Tm₃Ni₇B₂ (space group P6₃/mmc) by r2SCAN → energy above hull 0.0 meV/atom, states at Fermi level 0.46 per eV per atom, unenhanced Sommerfeld coefficient 12.8 mJ/(mol K²), density 10.27 g/cm³
NbMo (space group P4/nmm) by r2SCAN → energy above hull 43 meV/atom, cohesive energy 6.12 eV/atom, states at Fermi level 0.57 per eV per atom, unenhanced Sommerfeld coefficient 2.68 mJ/(mol K²), density 9.41 g/cm³ [experimental value: Nb0.5Mo0.5 (alloy, bcc, Im-3m): Sommerfeld coefficient = 2.01 mJ/(mol K²)]
La4YMg2 (space group R-3m) by r2SCAN → energy above hull 61 meV/atom, cohesive energy 3.34 eV/atom, states at Fermi level 1.11 per eV per atom, unenhanced Sommerfeld coefficient 18.27 mJ/(mol K²), density 4.91 g/cm³
Mo2MnB2 (space group P4/mbm) by r2SCAN → energy above hull 0.0 meV/atom, cohesive energy 5.87 eV/atom, states at Fermi level 0.33 per eV per atom, unenhanced Sommerfeld coefficient 3.85 mJ/(mol K²), density 8.36 g/cm³
M'-gadolinium tantalate (GdTaO4) by r2SCAN → isochoric heat capacity (50 K) 19.8 J/(mol K), isochoric heat capacity (100 K) 50.4 J/(mol K), isochoric heat capacity (200 K) 91.8 J/(mol K), isochoric heat capacity (298 K) 114.6 J/(mol K), isochoric heat capacity (600 K) 138.6 J/(mol K), isochoric heat capacity (1000 K) 145.2 J/(mol K)
AuIrS2 (space group P63/mmc) by r2SCAN → isochoric heat capacity (50 K) 25.6 J/(mol K), isochoric heat capacity (100 K) 47.2 J/(mol K), isochoric heat capacity (200 K) 75.2 J/(mol K), isochoric heat capacity (298 K) 86.8 J/(mol K), isochoric heat capacity (600 K) 96.0 J/(mol K), isochoric heat capacity (1000 K) 98.4 J/(mol K)
Na₂ScRuO₆ (space group P4/mmm), ordered, space group P4/mmm, 67% unlike pairs by PBEsol+DMFT → electronic heat capacity coefficient γ 19.91 mJ/(mol K²)
Ba₆PdAg₂Au (space group P2₁/c) by r2SCAN → energy above hull 28 meV/atom, cohesive energy 2.93 eV/atom, states at Fermi level 0.66 per eV per atom, unenhanced Sommerfeld coefficient 15.5 mJ/(mol K²), density 5.27 g/cm³, formation energy with spin-orbit coupling -0.379 eV/atom
V2Co3Pt (space group Cmmm) by r2SCAN → energy above hull 126 meV/atom, cohesive energy 5.02 eV/atom, states at Fermi level 0.68 per eV per atom, unenhanced Sommerfeld coefficient 9.54 mJ/(mol K²), density 10.75 g/cm³, formation energy with spin-orbit coupling -0.154 eV/atom
olivine-type Mn2SiS4 (space group Pnma) by hybrid HSE06, quasi-harmonic to first order, at constant pressure, with the electrons' part, if any → heat capacity at constant pressure at 300 K by HSE06 155.4 J/(mol K)
SrPt₃P (space group P4mm) by r2SCAN → energy above hull 9 meV/atom, cohesive energy 5.37 eV/atom, states at Fermi level 0.63 per eV per atom, unenhanced Sommerfeld coefficient 7.45 mJ/(mol K²), density 12.74 g/cm³, formation energy with spin-orbit coupling -0.886 eV/atom [experimental value: SrPt3P (P4/nmm): Sommerfeld coefficient = 12.7 mJ/(mol K²) (polycrystal, specific heat)]
potassium metavanadate (KVO₃) (space group Pbcm) by r2SCAN, harmonic → ratio of the lowest phonon gap's upper edge to its lower (1 if there is no gap) by r2SCAN 1.26, zero-point energy by r2SCAN 65.8 meV per atom, vibrational entropy at 298 K by r2SCAN 126.0 J/(mol K)
Nb4W5 (space group I4/mmm), +3.6% uniaxial strain along [110], other dimensions held by PBEsol+DMFT → electronic heat capacity coefficient γ 12.690 mJ/(mol K²)
Sc₂Cu₁₇ (space group R-3m) by r2SCAN, quasi-harmonic to first order, at constant pressure, with the electrons' part, if any → heat capacity at constant pressure at 300 K by r2SCAN 466 J/(mol K)
MgTi₅ (space group P-6m2), at a pressure of 15 GPa by PBEsol+DMFT → electronic heat capacity coefficient γ 13.170 mJ/(mol K²)
Ni₃In with 4 of 18 Ni atoms replaced by Pt and 1 of 6 In atoms by Zn by r2SCAN → volume change on forming from the elements -9.77 %, heat of formation -0.164 eV/atom, energy above competing phases 0.090 eV/atom